DFT (PBEsol) run on Sc3La2P4As (space group Imm2, #44) finished: conventional cell volume = 439.5 Å³, number of atoms in the cell = 20, volume per atom = 21.97 Å³
PET-OMAD-S (machine-learned potential) run on Ti2Mo2Si3Ge (space group Pm, #6) finished: unit cell volume = 119.0 Å³, number of atoms in the cell = 8
hybrid DFT (HSE06) run on CaSr3Sb8 (space group Cm, #8) finished: volume of the conventional unit cell (24 atoms) = 755.8 Å³
DFT (PBE) run on niobium monophosphide (space group I4_1md, #109) finished: cell volume V = 127.8 Å³, number of atoms in the cell = 8
DFT-LDA run on ZnCdO2 (space group P4/mmm, #123) finished: cell volume = 44.93 Å³, number of formula units Z = 1
DFT (PBEsol) run on MoNbN2 (space group P3m1, #156) finished: volume of the conventional unit cell (Z = 1) = 49.20 Å³
optB88-vdW run on Sn2S3Se (space group P3m1) finished: unit cell volume = 147.9 Å³, number of atoms in the cell = 6
DFT (PBEsol) run on In3Zr4Hf2Mg3 (space group P-1, #2) finished: cell volume = 251.6 Å³, number of atoms in the cell = 12, volume per atom = 20.97 Å³
DFT (PBEsol) run on MnMgO2 (space group C2/m, #12) finished: cell volume V = 79.61 Å³, number of atoms in the cell = 8
PET-MAD-S 1.6 (machine-learned potential) run on Mo3Ta4 (space group P6/mmm, #191) finished: unit cell volume = 120.4 Å³, number of formula units Z = 1
r2SCAN+D3(BJ) run on VMoWSe6 (space group Cm, #8) finished: conventional cell volume = 366.4 Å³, number of atoms in the cell = 18
r2SCAN+U run on FeVO3 (space group P21/c) finished: volume of the unit cell (20 atoms) = 196.6 Å³
DFT (r2SCAN) run on ZnAu3Pd4 (space group I4/mmm, #139) finished: volume of the unit cell (Z = 2) = 251.2 Å³, volume per atom = 15.70 Å³
vdW-DF-cx run on HfS (space group P63/mmc) finished: unit cell volume = 66.67 Å³, number of atoms in the cell = 4
DFT (PBEsol) run on wurtzite aluminium arsenide (space group P6_3mc, #186) finished: unit-cell volume = 91.83 Å³, number of atoms in the cell = 4
DFT (PBE) run on copper thiogallate (space group Pmn2_1, #31) finished: cell volume (8 atoms) = 155.5 Å³
DFT (PBEsol) run on AlIn4As5 (space group R3m, #160) finished: unit cell volume (hexagonal axes) = 813.9 Å³, number of formula units Z = 3, volume per atom = 27.13 Å³
DFT (PBEsol) run on Au2KRb (space group Fm-3m, #225) finished: cell volume V = 494.2 Å³, number of formula units Z = 4
DFT (PBEsol) run on VWO4 (space group P2/c, #13) finished: volume of the unit cell = 126.9 Å³, number of formula units Z = 2
DFT (r2SCAN) run on Ca6Sn2NF (space group Fm-3m) finished: unit cell volume (40 atoms) = 935.6 Å³, volume per atom = 23.39 Å³
PBEsol+D3(BJ) run on RbKH2In2B2P4O18 (space group P1, #1) finished: unit cell volume (30 atoms) = 353.7 Å³, volume per atom = 11.79 Å³
r2SCAN+rVV10 run on HgMgSe2 (space group P1, #1) finished: unit cell volume (8 atoms) = 209.8 Å³
SevenNet-0+D3(BJ) (machine-learned potential) run on beryllium selenide (space group P-3m1, #164) (remark: doubtful: it relaxed to a cell whose proportions differ from the given one's by over 8%) finished: unit-cell volume (4 atoms) = 71.71 Å³
r2SCAN+rVV10 run on KThSe4 (space group Pmmm) finished: cell volume V (6 atoms) = 179.6 Å³
r2SCAN+rVV10 run on AgMnCl3 (space group P6322) finished: cell volume V = 226.3 Å³, number of atoms in the cell = 10
PET-OMat-S (machine-learned potential) run on TiNbSr2O6 (space group P4/mmm, #123) finished: conventional cell volume = 130.2 Å³, number of formula units Z = 1
r2SCAN+rVV10 run on NaNiGa2 (space group Cmcm) finished: cell volume V = 284.0 Å³, number of atoms in the cell = 16
DFT (r2SCAN) run on Ba2NaH2I3 (space group Imm2, #44) finished: volume of the conventional unit cell (16 atoms) = 539.5 Å³
DFT (PBE) run on GaIn2Sb3 (space group Cc, #9) finished: unit cell volume (24 atoms) = 820.9 Å³, volume per atom = 34.20 Å³
DFT (r2SCAN) run on Al2ZnV (space group I4/mmm, #139) finished: unit cell volume (8 atoms) = 116.1 Å³
DFT (PBE) run on ZrTaSi2 (space group Pmm2) finished: unit cell volume (4 atoms) = 67.83 Å³
r2SCAN+SOC run on Fe2SSe (space group P-6m2, #187) finished: conventional cell volume = 53.00 Å³, number of formula units Z = 1, volume per atom = 13.25 Å³